DFT results

Task: estimate the r2SCAN meta-GGA result for NiGe2 (space group Fm-3m).
Answer: net magnetic moment 0.00 μB per formula unit